Computed values

Compound, Symmetry, System, Functional, "Migration barrier for interstitial H along the easiest path, by a learned potential [eV]"
CuGeAsTe, R3m, "ion: H, by: interstitial, directions: 1", a learned potential (on structures that it relaxed and DFT didn't), 0.47